1. Co2Mn3O8 (Pmn2_1), for T = 600 K: r2SCAN+U median group velocity of heat-carrying phonons along the direction of highest thermal conductivity 3.4 km s⁻¹, median lifetime of phonons carrying heat along the best-conducting direction 6.9 ps
2. Sr2La2CoW2O12 (R-3m): r2SCAN+U principal EFG component Vzz at the W site 13.6 ×10²¹ V/m², W quadrupolar asymmetry parameter ηQ 0.00
3. TiAl3(112) on top of SiC(110) [F-43m]: r2SCAN+rVV10 shortest nearest-neighbour distance across the interface 2.04 Å, interfacial dipole shift -0.82 eV
4. SrNi2(AsO4)2 (R-3): r2SCAN+U (remark: without LO-TO splitting) highest-frequency Γ mode without LO–TO splitting 911 cm⁻¹
5. TiCuAl2 (P4/mmm), cell parameters taken from TiPtAl2: LDA DOS within ~0.2 eV of EF 0.562 states/eV per atom, average vF 4.000 10⁵ m/s
6. Be2B24C (C222): HSE theoretical minimum direct band gap 3.25 eV, theoretical band gap with SOC 3.25 eV
7. Hf2PS (R3m): r²SCAN bulk resistivity times mean free path along the axis where the product is largest 14.8 ×10⁻¹⁶ Ω m²
8. KCdCrBr6 (P312), -1% (0001) biaxial strain: HLE17 maximum local spin moment 3.351 μB